Simulation summary

According to PET-MAD-S 1.6 (machine-learned potential), cubic Ir$_{7}$Sn [Fm-3m] has a unit cell volume (32 atoms) of 471.5 Å³ and a volume per atom of 14.73 Å³.
According to DFT (r2SCAN), monoclinic Na$_{3}$B$_{5}$O$_{9}$ [C2] has a volume of the unit cell (34 atoms) of 383.9 Å³.
According to MACE-MPA-0 (machine-learned potential), hexagonal NbRuSi [P-62m] has a unit cell volume of 133.4 Å³ and a number of atoms in the cell of 9.
At the DFT (r2SCAN) level, monoclinic Al$_{4}$N$_{2}$PSb [Pm] shows a unit cell volume (8 atoms) of 129.6 Å³.
At the DFT (r2SCAN) level, GdMgNi4 [F-43m] shows a unit cell volume (24 atoms) of 337.9 Å³.
At the hybrid DFT (HSE06) level, SnCdSeTe [P4mm] shows a volume of the unit cell (Z = 1) of 113.3 Å³.
At the DFT-PBE level, Ag2TaNbO6 [C2] shows a unit cell volume (20 atoms) of 334.3 Å³ and a volume per atom of 16.71 Å³.
At the DFT (r2SCAN) level, orthorhombic Si$_{2}$N$_{2}$O (disilicon dinitride oxide) [Cmc2$_{1}$] shows a unit cell volume of 237.4 Å³ and a number of formula units Z of 4.
According to DFT-PBEsol, W4VC5 [P-6m2] has a cell volume V (10 atoms) of 100.6 Å³.
According to DFT (r2SCAN), NaInSnO4 [Pmc21] has a volume of the unit cell of 344.1 Å³, a number of atoms in the cell of 28 and a volume per atom of 12.29 Å³.
According to DFT (r2SCAN), cadmium germanium diphosphide chalcopyrite has a cell volume V of 359.0 Å³ and a number of atoms in the cell of 16.
At the HISS level, monoclinic Ba$_{2}$N$_{2}$Te [C2/m] shows a unit-cell volume (10 atoms) of 276.1 Å³ and a volume per atom of 27.61 Å³.
According to hybrid DFT (HSE06), CaAuIn2 [Cmcm] has a volume of the unit cell (16 atoms) of 381.3 Å³ and a volume per atom of 23.83 Å³.
At the DFT (r2SCAN) level, orthorhombic Cd$_{4}$MgSe$_{2}$Te$_{3}$ [Imm2] shows a unit cell volume of 645.5 Å³ and a number of formula units Z of 2.
According to DFT-PBEsol, rhombohedral Rb$_{2}$CdSe$_{2}$O$_{6}$ [R-3m] has a cell volume V (hexagonal axes, Z = 3) of 563.0 Å³.
According to hybrid DFT (HSE06), orthorhombic Cd$_{2}$HgBeS$_{4}$ [Pmm2] has a unit-cell volume of 178.0 Å³ and a number of atoms in the cell of 8.